V9Cr3B8 (P2/m) by DFT-r2SCAN → energy above the hull (EAH) 15 meV atom⁻¹, cohesive energy (E_coh) 5.84 eV atom⁻¹, density of states at the Fermi level 0.33 per eV per atom, γ_band 15.6 mJ/(mol K²), D_calc 6.12 g/cc
Ir2Pt, (010) thin film, thickness ~12 Å, Rh replacing the outermost Ir atoms by PBEsol+DMFT → Sommerfeld coefficient γ 9.546 mJ/(mol K²)
BaErCuS3 (Cmcm) by DFT-r2SCAN → lattice vibrational entropy at 50 K 25.8 J/(mol K), lattice vibrational entropy at 100 K 74.4 J/(mol K), lattice vibrational entropy at 200 K 153.0 J/(mol K), lattice vibrational entropy at 298 K 207.0 J/(mol K), lattice vibrational entropy at 600 K 307.8 J/(mol K), lattice vibrational entropy at 1000 K 383.4 J/(mol K)
FeCo2NiN (P4/mmm) by DFT-r2SCAN → energy above the hull (EAH) 93 meV atom⁻¹, cohesive energy (E_coh) 4.72 eV atom⁻¹, density of states at the Fermi level 0.66 per eV per atom, γ_band 7.85 mJ/(mol K²), D_calc 7.93 g/cc
amorphous 60TiO2-28ZrO2-12MgO (mol%) by r2SCAN+rVV10 (remark: a learned potential made the glass) → phonon entropy at 300 K 2.07 k_B per atom, energy of zero-point motion 73.2 meV atom⁻¹
Zr2AlSi3 (Amm2) by DFT-r2SCAN → energy above the hull (EAH) 19 meV atom⁻¹, cohesive energy (E_coh) 5.47 eV atom⁻¹, density of states at the Fermi level 0.25 per eV per atom, γ_band 3.60 mJ/(mol K²), D_calc 4.76 g/cc
sodium metathioborate (NaBS2) (R-3c) by DFT-r2SCAN → lattice vibrational entropy at 50 K 15.2 J/(mol K), lattice vibrational entropy at 100 K 41.6 J/(mol K), lattice vibrational entropy at 200 K 82.8 J/(mol K), lattice vibrational entropy at 298 K 112.4 J/(mol K), lattice vibrational entropy at 600 K 172.8 J/(mol K), lattice vibrational entropy at 1000 K 221.6 J/(mol K)
ScZrTi2Bi2 (I4mm) by DFT-r2SCAN → energy above the hull (EAH) 55 meV atom⁻¹, cohesive energy (E_coh) 4.38 eV atom⁻¹, density of states at the Fermi level 0.52 per eV per atom, γ_band 7.32 mJ/(mol K²), D_calc 8.13 g/cc, formation energy with SOC -0.407 eV atom⁻¹
ZnFeSi2O6 (C2/c) by r2SCAN+U → lattice vibrational entropy at 50 K 9 J/(mol K), lattice vibrational entropy at 100 K 39 J/(mol K), lattice vibrational entropy at 200 K 106 J/(mol K), lattice vibrational entropy at 298 K 166 J/(mol K), lattice vibrational entropy at 600 K 303 J/(mol K), lattice vibrational entropy at 1000 K 420 J/(mol K)
Ca2PtScO6 (P2_1/c) by DFT-r2SCAN → heat capacity at constant volume (50 K) 24 J/(mol K), heat capacity at constant volume (100 K) 80 J/(mol K), heat capacity at constant volume (200 K) 159 J/(mol K), heat capacity at constant volume (298 K) 198 J/(mol K), heat capacity at constant volume (600 K) 234 J/(mol K), heat capacity at constant volume (1000 K) 244 J/(mol K)
Sc4CCl5 (C2/m) by DFT-r2SCAN → energy above the hull (EAH) 0.0 meV atom⁻¹, cohesive energy (E_coh) 4.99 eV atom⁻¹, density of states at the Fermi level 0.40 per eV per atom, γ_band 9.4 mJ/(mol K²), D_calc 3.10 g/cc
Ta2VRu (Fm-3m) by DFT-r2SCAN → energy above the hull (EAH) 33 meV atom⁻¹, cohesive energy (E_coh) 7.04 eV atom⁻¹, density of states at the Fermi level 0.47 per eV per atom, γ_band 4.44 mJ/(mol K²), D_calc 13.67 g/cc, formation energy with SOC -0.332 eV atom⁻¹
Co2NbS3 (P21/m) by r2SCAN+rVV10 → energy above the hull (EAH) 181 meV atom⁻¹, cohesive energy (E_coh) 5.00 eV atom⁻¹, density of states at the Fermi level 0.05 per eV per atom, γ_band 0.66 mJ/(mol K²), D_calc 4.84 g/cc
barium zirconium borate (BaZr(BO3)2) (R-3c) by r2SCAN, harmonic, at constant volume → harmonic heat capacity C_V at 298 K (r2SCAN) 164 J/(mol K)
W2FeB2 (Immm) by DFT-PBEsol → lowest optical-branch frequency at the BZ center (negative for an imaginary mode) 172.9 cm^-1, mean coefficient of linear thermal expansion at T = 300 K 5.394 ppm/K, Grüneisen γ(300 K) 1.817, heat capacity C_p at 300 K 99.70 J/(mol K), third-law entropy at 298.15 K 103.20 J/(mol K)
TiFe4Ir (F-43m) by PBEsol+DMFT → Sommerfeld coefficient γ 114.30 mJ/(mol K²)
La4Co3Zn (Pmm2) by PBEsol+DMFT → Sommerfeld coefficient γ 33.952 mJ/(mol K²)
V2SiSb3 (P-4m2), lattice fixed to that of Ti2SiSb3 by PBEsol+DMFT → Sommerfeld coefficient γ 16.422 mJ/(mol K²)
LiBaRu2O8 (C2/m) by DFT-r2SCAN → energy above the hull (EAH) 83 meV atom⁻¹, cohesive energy (E_coh) 4.70 eV atom⁻¹, density of states at the Fermi level 0.32 per eV per atom, γ_band 9.1 mJ/(mol K²), D_calc 4.22 g/cc
CsMoTeO6 (P312) by PBEsol+DMFT → Sommerfeld coefficient γ 6.840 mJ/(mol K²)
La2Pd2GeAs (P-6m2) by DFT-r2SCAN → energy above the hull (EAH) 23 meV atom⁻¹, cohesive energy (E_coh) 5.00 eV atom⁻¹, density of states at the Fermi level 0.52 per eV per atom, γ_band 7.32 mJ/(mol K²), D_calc 7.74 g/cc
Ga7AlP8 (F-43m) by DFT-r2SCAN → heat capacity at constant volume (50 K) 69 J/(mol K), heat capacity at constant volume (100 K) 168 J/(mol K), heat capacity at constant volume (200 K) 294 J/(mol K), heat capacity at constant volume (298 K) 344 J/(mol K), heat capacity at constant volume (600 K) 384 J/(mol K), heat capacity at constant volume (1000 K) 394 J/(mol K)
NbCu2Al (P4/mmm) by PBEsol+DMFT → Sommerfeld coefficient γ 5.832 mJ/(mol K²)
TlMnAs3S6 (P31c) by DFT-r2SCAN → lattice vibrational entropy at 50 K 68 J/(mol K), lattice vibrational entropy at 100 K 158 J/(mol K), lattice vibrational entropy at 200 K 297 J/(mol K), lattice vibrational entropy at 298 K 394 J/(mol K), lattice vibrational entropy at 600 K 578 J/(mol K), lattice vibrational entropy at 1000 K 716 J/(mol K)